Calculated properties

We ran MS0 on IrNaO<sub>6</sub>Rb<sub>2</sub> [Fm-3m] and found that its volume of the unit cell (40 atoms) is 608.7 Å³.